r²SCAN with spin-orbit coupling run on Y2AuSn (Amm2) finished: average spin splitting at the Fermi level (r2SCAN) = 118 meV